Computed values

Within r2SCAN+rVV10, AlMnLiF6 (No. 163) is found to have a volume of the unit cell of 187.4 Å³, a number of formula units Z of 2 and a volume per atom of 10.41 Å³.
ErCu2Y (No. 225) was studied in r²SCAN, where its volume of the unit cell equals 325.1 Å³ and its number of formula units Z equals 4.
GaSb (No. 225) was studied in AM05, where its volume of the unit cell (Z = 4) equals 184.4 Å³.
BaCaAs2 (P-6m2) was studied in LDA, where its unit cell volume equals 117.4 Å³ and its number of formula units Z equals 1.
Within r²SCAN, ZnSr (No. 62) is found to have a cell volume V (8 atoms) of 251.6 Å³.
FeVSb (No. 194) was studied in OFR2, where its volume of the unit cell equals 86.22 Å³ and its number of atoms in the cell equals 6.
Within r²SCAN, Zn2VTi (No. 123) is found to have a volume of the conventional unit cell of 58.16 Å³, a number of formula units Z of 1 and a volume per atom of 14.54 Å³.
Within r²SCAN, B1 InN is found to have a volume of the unit cell (Z = 4) of 101.3 Å³.
Within SCAN+rVV10, HgI2Cl (No. 1) is found to have a unit cell volume (8 atoms) of 289.6 Å³.
MgCu2-type Pt2Ba was studied in r²SCAN, where its cell volume V (Z = 8) equals 510.0 Å³ and its volume per atom equals 21.25 Å³.
RbBaBiF6 (Cm) was studied in r²SCAN, where its unit cell volume (18 atoms) equals 335.7 Å³.
Hg3CdZnS2Te3 (No. 6) was studied in r²SCAN, where its volume of the unit cell equals 600.3 Å³, its number of atoms in the cell equals 20 and its volume per atom equals 30.02 Å³.
Hg4TeSe3 (P-43m) was studied in r²SCAN, where its volume of the unit cell equals 249.8 Å³ and its number of formula units Z equals 1.
VTaO5 (No. 107) was studied in GGA-PBEsol, where its cell volume V (14 atoms) equals 237.7 Å³ and its volume per atom equals 16.98 Å³.
W2AlLiSi3N8 (No. 11) was studied in r²SCAN, where its unit cell volume (Z = 2) equals 301.5 Å³.
Within GGA-PBEsol, NiGa2SnO6 (P-6m2) is found to have a unit cell volume (Z = 1) of 110.5 Å³.